LuSeF in Pnma, orthorhombic | DFT-r2SCAN | cell volume V 214.2 Å³ | number of atoms in the cell 12 | volume per atom 17.85 Å³
CdCsAsO<sub>4</sub> in Cc, monoclinic | DFT-r2SCAN | unit cell volume 550.2 Å³ | number of formula units Z 4 | volume per atom 19.65 Å³
In<sub>2</sub>AuPt<sub>11</sub>Sc<sub>2</sub> in I4/mmm, tetragonal | PET-OMAD-S (machine-learned potential) | conventional cell volume (32 atoms) 505.6 Å³
NaPF<sub>6</sub> in P4<sub>2</sub>/mcm, tetragonal | DFT-r2SCAN | conventional cell volume (Z = 2) 185.0 Å³ | volume per atom 11.56 Å³
SrPd2Zn in R-3m | DFT-PBEsol | volume of the unit cell (hexagonal axes) 253.6 Å³ | number of formula units Z 3
CdPo in F-43m, cubic | PBEsol+SOC | conventional cell volume 304.2 Å³ | number of atoms in the cell 8
IrTiSr<sub>2</sub>O<sub>6</sub> in P4/mmm, tetragonal | DFT (LDA) | unit-cell volume (Z = 1) 116.5 Å³
LaInSiSn in Pmmm, orthorhombic | PET-OMAD-S (machine-learned potential) | unit-cell volume (Z = 1) 95.32 Å³
KMn4AsSe3 in Amm2 | DFT-r2SCAN | conventional cell volume (Z = 2) 493.6 Å³ | volume per atom 27.42 Å³
EuCuIn4 in Cmcm | DFT-r2SCAN | cell volume 563.3 Å³ | number of atoms in the cell 24
NbK<sub>3</sub>O<sub>2</sub>S<sub>2</sub> in Fmm2, orthorhombic | MACE-MPA-0 (machine-learned potential) | unit cell volume 882.7 Å³ | number of atoms in the cell 32 | volume per atom 27.58 Å³
IrHfGe in P-62m, hexagonal | DFT-r2SCAN | unit-cell volume (Z = 3) 147.3 Å³ | volume per atom 16.37 Å³
AlGa<sub>2</sub>Sr in Pnma, orthorhombic | PET-OMat-S (machine-learned potential) | conventional cell volume (Z = 4) 374.2 Å³
HfTl<sub>2</sub>Cl<sub>6</sub> in Fm-3m, cubic | r2SCAN+rVV10 | unit-cell volume (Z = 4) 968.8 Å³
C<sub>18</sub>H<sub>10</sub>Cl<sub>2</sub>N<sub>2</sub>O<sub>4</sub> in P2<sub>1</sub>/c, monoclinic | rVV10 | volume of the conventional unit cell (72 atoms) 728.2 Å³
Hf5Zr3Pt2Cu2 in Cm | MACE-MPA-0 (machine-learned potential) | volume of the conventional unit cell (24 atoms) 465.9 Å³
MoV<sub>2</sub>S<sub>8</sub> in Cmm2, orthorhombic | r2SCAN+D3(BJ) | conventional cell volume 566.3 Å³ | number of atoms in the cell 22
ZnFeY<sub>2</sub>C in P4/mmm, tetragonal | DFT-r2SCAN | cell volume V (Z = 1) 89.31 Å³ | volume per atom 17.86 Å³
AlCuAgTi in F-43m, cubic | DFT-PBEsol | unit cell volume (Z = 4) 236.0 Å³
Sn<sub>3</sub>Si<sub>2</sub>C<sub>3</sub> in P3m1, trigonal | PET-OMat-S (machine-learned potential) | cell volume V 141.4 Å³ | number of formula units Z 1 | volume per atom 17.67 Å³
Cd3ZnSe4 in Amm2 | PET-OMAD-S+D3(BJ) (machine-learned potential) | unit cell volume 412.5 Å³ | number of formula units Z 2
GaBa<sub>3</sub>O in Pm-3m, cubic | DFT-PBEsol | unit-cell volume 152.9 Å³ | number of atoms in the cell 5
PtBaGe<sub>3</sub> in I4mm, tetragonal | DFT-r2SCAN | cell volume 216.6 Å³ | number of formula units Z 2 | volume per atom 21.66 Å³
MoHf<sub>2</sub>N in Immm, orthorhombic | DFT-PBEsol | conventional cell volume (Z = 2) 125.7 Å³